Computed values

According to r²SCAN, monoclinic Pb3(PO4)2 (space group C2/c) has a magnetic moment per formula unit of 0.00 μB.
According to r²SCAN+rVV10, SrY2Al2Ge2Te3 (space group R3m) has a net moment of 0.00 μB/formula unit.
According to r²SCAN, TiFe6Ga2Ge4 (space group P6/mmm) has a magnetic moment per formula unit of 0.00 μB.
At the PBEsol level, WCo2Ni (space group I-4m2) (remark: another spin order may be lower) shows a total magnetization per formula unit of 0.96 Bohr magnetons.
According to r²SCAN+rVV10, PdSiBr8 (space group P-1) has a total moment μ_tot of 0.00 μB per formula unit.
According to HSE06, LiLu2SbO6 (space group R3) has a total spin moment of 0.00 μB per formula unit.
According to r²SCAN, marcasite-type OsP2 (space group Pnnm) has a total spin moment of 0.00 μB/formula unit.
According to LDA, Co3Fe (space group Pm-3m) has a magnetic moment per formula unit of 7.14 μB.
According to r²SCAN, Ag3Mn3VTe8 (space group R-3m) (remark: another spin order may be lower) has a total moment μ_tot of 13.30 μB per formula unit.
According to r²SCAN, Th2Te3F2 (space group R3m) has a total magnetization per formula unit of 0.00 Bohr magnetons.
According to PBEsol, Mo4InS8 (space group F-43m) has a magnetic moment of 0.71 μB per formula unit.
At the r²SCAN level, Co5Cu3Al2 (space group Pm) (remark: another spin order may be lower) shows a magnetic moment of 8.58 μB per formula unit.
At the r²SCAN level, CeIr2B2 (space group Fddd) (remark: the magnetic order is undecided) shows a net magnetic moment of 1.12 μB per formula unit.
According to r²SCAN+rVV10, Ge3Te2Se (space group P-3m1) has a net magnetic moment of 0.00 μB per formula unit.
At the r²SCAN level, FeRhGe (space group P-62m) shows a net magnetic moment of 3.00 μB/formula unit.
At the r²SCAN level, Sc2GaAlTe6 (space group P21/m) shows a total spin moment per formula unit of 0.00 μB.